Simulation summary

compound  symmetry  system  theory  remark  result
monoclinic SrPbCdO₂Br₂  No. 8  -  r2SCAN  -  electron effective mass 0.94 m_e
monoclinic Hg₂CdS₃  No. 9  (110) surface plane  r2SCAN+rVV10  -  γ_surf 0.51 J/m²
orthorhombic Sr₂YMnS₅  No. 36  -  r2SCAN  -  shear modulus of elasticity 22.9 GPa; E 59.2 GPa; Poisson coefficient 0.30; ρ 3.70 g/cc; bulk modulus of elasticity 47.0 GPa; universal anisotropy 0.91
Na2HgS2  I4/mmm  -  BEEF-vdW  -  volume 26.9 Å3/atom
rhombohedral Sc₃S₂  No. 167  (0001) surface plane, t_film = 11.7 Å  r2SCAN  -  DOS near EF (about ±0.2 eV) 0.916 states/eV per atom
monoclinic CoCr₃Te₈  No. 12  -  r2SCAN+rVV10  -  first-neighbor distance r(Co–Te) 2.57 Å; first-neighbor distance r(Cr–Te) 2.68 Å
trigonal TaNbCrMoC₂  No. 156  superlattice period 1 + 1  PBEsol  -  DOS near EF (about ±0.4 eV) 0.454 states/eV per atom
orthorhombic HgZnTe₂  No. 31  -  r2SCAN+rVV10  -  single-crystal elastic constant C44 14.7 GPa; single-crystal elastic constant C55 14.4 GPa; single-crystal elastic constant C66 16.4 GPa
C15b PrMgNi₄  -  -  r2SCAN  -  vibrational Helmholtz free energy at 50 K 31 meV/atom; vibrational Helmholtz free energy at 100 K 28 meV/atom; vibrational Helmholtz free energy at 200 K 11 meV/atom; vibrational Helmholtz free energy at 298 K -17 meV/atom; vibrational Helmholtz free energy at 600 K -147 meV/atom; vibrational Helmholtz free energy at 1000 K -378 meV/atom
monoclinic K₂Ca₃Si₃O₁₀  No. 15  -  r2SCAN  -  m* of holes at 18° from the normal to (100) 3.5 m_e; hole mass 18° off the c-axis 7.5 m_e; hole eff. mass (b direction) 25 m_e
hexagonal Zn₂Sn₃O₈  No. 186  -  r2SCAN  -  one-dimensional r.m.s. amplitude of vibration of zinc atoms at 298 K 0.082 Å; one-dimensional r.m.s. amplitude of vibration of tin atoms at 298 K 0.066 Å; one-dimensional r.m.s. amplitude of vibration of oxygen atoms at 298 K 0.078 Å
amorphous Fe48Co22Ni19P11  -  -  r2SCAN  a learned potential made the glass  phonon heat capacity Cv(500 K) in the harmonic approximation 0.443 J/g·K; phonon heat capacity Cv(600 K) in the harmonic approximation 0.448 J/g·K
orthorhombic Ba₃Pt₄In₄  No. 71  -  r2SCAN  -  In 5p electron count per atom (filled states) 2.2; barycentre of the filled part of the In 5p band referenced to the Fermi energy -2.88 eV
tetragonal LiNaMoSe₄  No. 82  -  r2SCAN+D3(BJ)  doubtful: it relaxed to a cell whose proportions differ from the given one's by over 8%  formation energy -0.72 eV/atom
triclinic C₂₆H₃₂N₂  No. 2  -  r2SCAN+rVV10 shifted to the HSE06 gap  -  calculated blueshift of the absorption onset from the bandgap 0.15 eV; direct absorption edge (α = 10 μm⁻¹) 2.72 eV; optical absorption coefficient for vertical transitions at a wavelength of 589 nm 0.00 per μm; limiting efficiency of a 0.5-micrometre-thick solar cell based on the direct absorption spectrum 6.8 %
rhombohedral Cu₂GeCl₆  No. 148  in the Cu₂SnCl₆ lattice  rVV10  -  softest optical mode frequency at q = 0 (negative if unstable) 55.20 1/cm